* monoclinic Ga2PdY8 (C2/m, no. 12): r2SCAN meta-GGA bulk modulus B_0 55 GPa
* hexagonal ZnPtZr (P-62m, no. 189): r2SCAN meta-GGA bulk modulus B_0 160 GPa